{"formula": "Ca2Zn3SiP2", "sg": "P63/mmc", "xc": "r2SCAN meta-GGA", "magnetic moment per formula unit [μB]": 0.00}
{"formula": "thorium monosilicide (ThSi)", "sg": "No. 225", "xc": "r²SCAN+rVV10", "net magnetic moment [μB/formula unit]": 0.00}
{"formula": "SrMg5Si2", "sg": "No. 71", "xc": "r2SCAN meta-GGA", "total spin moment [μB/formula unit]": 0.00}
{"formula": "HfZr3C4", "sg": "No. 166", "xc": "r2SCAN meta-GGA", "total moment μ_tot [μB per formula unit]": 0.00}
{"formula": "Ba2Cu2ThSe5", "sg": "No. 12", "xc": "r2SCAN meta-GGA", "magnetic moment per formula unit [μB]": 0.00}
{"formula": "cubic barium ruthenate", "xc": "LAK", "total magnetic moment per formula unit [μB]": 2.62}
{"formula": "SrSc2S4", "sg": "No. 62", "xc": "r2SCAN meta-GGA", "net magnetic moment [μB/formula unit]": 0.00}
{"formula": "NaInTe2", "sg": "No. 72", "xc": "r²SCAN+rVV10", "net magnetic moment [μB/formula unit]": 0.00}
{"formula": "spinel magnesium indium oxide", "sg": "No. 227", "xc": "r²SCAN+rVV10", "total spin moment [μB/formula unit]": 0.00}
{"formula": "Ti5Si3C", "sg": "No. 193", "xc": "DFT (PBE)", "total moment μ_tot [μB per formula unit]": 0.00}
{"formula": "Tb4Zr2N5", "sg": "No. 164", "xc": "r2SCAN meta-GGA", "remark": "4f moments left out", "total magnetic moment [μB per formula unit]": 0.00}
{"formula": "FeNi4", "sg": "I4/m", "xc": "DFT (PBEsol)", "magnetic moment per formula unit [μB]": 5.13}
{"formula": "Li3YCrN3", "sg": "No. 148", "xc": "r2SCAN meta-GGA", "net magnetic moment [μB/formula unit]": 0.00}
{"formula": "Zn2ScTi2TaO10", "sg": "Pmmn", "xc": "r2SCAN meta-GGA", "total moment μ_tot [μB per formula unit]": 0.00}
{"formula": "cerium(III) phosphate (CePO4)", "sg": "No. 14", "xc": "PBE+D3", "magnetic moment [μB/formula unit]": 1.00}
{"formula": "YThO3I", "sg": "P4/nmm", "xc": "r2SCAN meta-GGA", "total magnetic moment [μB per formula unit]": 0.00}
{"formula": "NbFe2Rh3", "sg": "No. 115", "xc": "r2SCAN meta-GGA", "remark": "the magnetic order is undecided", "magnetic moment per formula unit [μB]": 5.83}
{"formula": "BaPd", "sg": "No. 194", "xc": "DFT (PBEsol)", "magnetic moment [μB per formula unit]": 0.00}
{"formula": "ZnMn4S8", "sg": "No. 216", "xc": "r2SCAN meta-GGA", "magnetic moment per formula unit [μB]": 14.00}
{"formula": "ScZrCuZn", "sg": "P4mm", "xc": "TM", "total magnetic moment per formula unit [μB]": 0.54}
{"formula": "ScZn2", "sg": "No. 194", "xc": "DFT (PBEsol)", "total magnetic moment [μB/formula unit]": 0.00}
{"formula": "SrAu5Al2As", "sg": "No. 59", "xc": "r2SCAN meta-GGA", "total magnetic moment [μB per formula unit]": 0.00}
{"formula": "Re3Al", "sg": "No. 225", "xc": "r2SCAN meta-GGA", "magnetic moment [μB/formula unit]": 0.00}
{"formula": "Ba3YN3", "sg": "No. 160", "xc": "r2SCAN meta-GGA", "remark": "the magnetic order is undecided", "magnetic moment [μB/formula unit]": 0.16}
{"formula": "DyRuAsO", "sg": "No. 129", "xc": "PBEsol+SOC", "remark": "another spin order may be lower", "total moment μ_tot [μB per formula unit]": 4.80}
{"formula": "LiV4O5", "sg": "No. 6", "xc": "r²SCAN+U", "remark": "the magnetic order is undecided", "magnetic moment [μB per formula unit]": 0.00}
{"formula": "La4ON3", "sg": "No. 65", "xc": "r2SCAN meta-GGA", "net moment m per formula unit [μ_B]": 0.00}
{"formula": "Bi4As2S3", "sg": "No. 164", "xc": "r²SCAN+rVV10", "net moment m per formula unit [μ_B]": 0.00}
{"formula": "Ta2BBr2", "sg": "P-3m1", "xc": "r²SCAN+rVV10", "magnetic moment [μB/formula unit]": 0.00}
{"formula": "Bi3Mn4InO14", "sg": "No. 155", "xc": "r²SCAN+U", "magnetic moment per formula unit [μB]": 0.00}
{"formula": "TaCo", "sg": "Pm-3m", "xc": "DFT (PBE)", "remark": "not the ground state", "total spin moment [μB/formula unit]": 1.75}
{"formula": "Cs2CuBi", "sg": "No. 63", "xc": "HSEsol", "total spin moment [μB per formula unit]": 0.00}